Simulation summary

Formula  Symmetry  Theory  Result
monoclinic B₃AlSb₄  Pm, no. 6  r2SCAN  volume of the conventional unit cell 166.3 Å³; number of formula units Z 1; volume per atom 20.79 Å³
Pd6Pt  C2/m  MS1  volume of the conventional unit cell (Z = 2) 204.6 Å³
trigonal Y₃Te₂  P-3m1, no. 164  r²SCAN+rVV10  volume of the conventional unit cell (Z = 1) 153.5 Å³; volume per atom 30.69 Å³
In4AsP3S4  Cm  PBEsol  volume of the conventional unit cell 487.7 Å³; number of atoms in the cell 24
tetragonal NbSe₄  P4/mcc, no. 124  PET-MAD-S 1.6 (machine-learned potential)  volume of the conventional unit cell 230.3 Å³; number of formula units Z 2
hexagonal Xe  P6₃/mmc, no. 194  HSE06+D3  volume of the conventional unit cell (2 atoms) 144.6 Å³
SrPd2As2  I4/mmm  RPBE  volume of the conventional unit cell (Z = 2) 211.4 Å³; volume per atom 21.14 Å³
Ga3B2Sb5  R3m  PET-OMAD-S (machine-learned potential)  volume of the conventional unit cell (hexagonal axes, Z = 3) 716.2 Å³
trigonal ZrSnS₂Se₂  P3m1, no. 156  PBE+D3(BJ)  volume of the conventional unit cell (6 atoms) 141.3 Å³
Y4Al4Ge3Si  Amm2  PBEsol  volume of the conventional unit cell 472.1 Å³; number of formula units Z 2; volume per atom 19.67 Å³
trigonal Be₃ScN₃  P-31m, no. 162  r2SCAN  volume of the conventional unit cell 116.5 Å³; number of atoms in the cell 14
hexagonal Pt₂TiSiS₆  P6₃/mmc, no. 194  r²SCAN+rVV10  volume of the conventional unit cell 352.4 Å³; number of atoms in the cell 20
monoclinic Y₃SnSe₂  C2/c, no. 15  r2SCAN  volume of the conventional unit cell 628.6 Å³; number of formula units Z 4; volume per atom 26.19 Å³
MnPd2  Pnma  r2SCAN  volume of the conventional unit cell 178.8 Å³; number of atoms in the cell 12
NiAg5  Cmmm  PBEsol  volume of the conventional unit cell (Z = 2) 187.0 Å³
Fe7Mn  Pmmm  PBEsol  volume of the conventional unit cell (Z = 1) 86.29 Å³; volume per atom 10.79 Å³
rhombohedral Ag₅IO₆  R-3c, no. 167  r2SCAN  volume of the conventional unit cell (hexagonal axes) 981.4 Å³; number of atoms in the cell 72; volume per atom 13.63 Å³
rocksalt LaTe  -  r2SCAN  volume of the conventional unit cell (8 atoms) 273.9 Å³
tetragonal Lu₂Os  I4/mmm, no. 139  PBE  volume of the conventional unit cell 140.6 Å³; number of atoms in the cell 6; volume per atom 23.44 Å³
trigonal Pd₇Cu₄Zn  P-3m1, no. 164  r2SCAN  volume of the conventional unit cell 164.3 Å³; number of formula units Z 1
tetragonal Y₂Ti₂O₃S₃  P-4m2, no. 115  PBEsol  volume of the conventional unit cell (Z = 1) 165.8 Å³
Ho8Nd4Co5Bi  Immm  PBE  volume of the conventional unit cell (Z = 2) 909.4 Å³
Pd2AuAgSn4  P-3m1  PBEsol  volume of the conventional unit cell 167.7 Å³; number of atoms in the cell 8
Ag2ZnCl4  I-4  r2SCAN  volume of the conventional unit cell 357.8 Å³; number of formula units Z 2
trigonal Be₃Hg₂ZnS₆  P3m1, no. 156  SevenNet-l3i5+D3(BJ) (machine-learned potential)  volume of the conventional unit cell 220.4 Å³; number of formula units Z 1
tetragonal TaRu₅Si₄  P4/mmm, no. 123  PET-MAD-S 1.6 (machine-learned potential)  volume of the conventional unit cell (Z = 1) 130.0 Å³
Y2IrAuIn4  Amm2  r2SCAN  volume of the conventional unit cell 356.2 Å³; number of formula units Z 2
cubic Pb₆SiO₈  F-43m, no. 216  PBEsol  volume of the conventional unit cell (60 atoms) 1182 Å³; volume per atom 19.70 Å³
cubic MoIr₃  Pm-3m, no. 221  PBEsol  volume of the conventional unit cell (Z = 1) 57.05 Å³; volume per atom 14.26 Å³
orthorhombic LaLu₃S₄F₄  Imm2, no. 44  SevenNet-0 (machine-learned potential)  volume of the conventional unit cell 404.5 Å³; number of atoms in the cell 24
triclinic C₆H₄F₈N₂O₆  P-1, no. 2  r²SCAN+D3(BJ)  volume of the conventional unit cell 273.9 Å³; number of formula units Z 1
rocksalt MnSe  -  r2SCAN  volume of the conventional unit cell 159.5 Å³; number of formula units Z 4; volume per atom 19.94 Å³